Simulation summary

BiIn2Se4 (Imma) | r2SCAN+rVV10 | highest phonon frequency ω_max: 193 1/cm | mean phonon frequency: 104 1/cm | Θ_D from the first moment of the phonon DOS: 200 K | width of the widest forbidden frequency range between phonon bands: 0 1/cm | zero-point vibrational energy (ZPVE): 19.4 meV atom⁻¹ | c_V(298 K): 0.226 J g⁻¹ K⁻¹
SnGeO3 (No. 148) | r2SCAN+rVV10 | highest phonon frequency ω_max: 733 1/cm | mean phonon frequency: 375 1/cm | Θ_D from the first moment of the phonon DOS: 720 K | width of the widest forbidden frequency range between phonon bands: 28 1/cm | zero-point vibrational energy (ZPVE): 69.8 meV atom⁻¹ | c_V(298 K): 0.388 J g⁻¹ K⁻¹
AuSbO3 (No. 12) | r2SCAN (remark: may be too low, without LO-TO splitting) | highest phonon frequency ω_max: 721 1/cm
Cs3Er2Br9 (No. 167) | r2SCAN+rVV10 | highest phonon frequency ω_max: 210 1/cm | highest zone-center longitudinal optical phonon frequency: 210 1/cm | mean phonon frequency: 88 1/cm | Θ_D from the first moment of the phonon DOS: 168 K | width of the widest forbidden frequency range between phonon bands: 20 1/cm | zero-point vibrational energy (ZPVE): 16.3 meV atom⁻¹